Zn2P2S6 (C2/m), holes; r²SCAN + spin-orbit coupling; highest power factor over relaxation time (300 K): 13 ×10¹⁰ W/(m K² s); highest power factor over relaxation time (600 K): 29 ×10¹⁰ W/(m K² s); highest power factor over relaxation time (900 K): 41 ×10¹⁰ W/(m K² s)